Crystal; Space group; Method; Maximum first-shell bond length around sulfur [Å]
silicon monosulfide; Cmc2₁, No. 36; rVV10; 2.180